Calculated properties

With AFQMC on the volume (with the RPA's size correction), we obtain for rhombohedral MgZrO3 in R3c a bulk modulus by AFQMC of 164 GPa, a volume by AFQMC of 11.50 Å³ per atom and a correction by AFQMC to the volume of 0.1 %.